Simulation summary

## YRh8P2 (space group C2/m)
r2SCAN results
interband imaginary permittivity ε″ at 0.5 eV: 123
interband imaginary permittivity ε″ at 0.75 eV: 88
interband imaginary permittivity ε″ at 1 eV: 65
interband imaginary permittivity ε″ at 1.25 eV: 49
interband imaginary permittivity ε″ at 1.5 eV: 39
interband imaginary permittivity ε″ at 2 eV: 27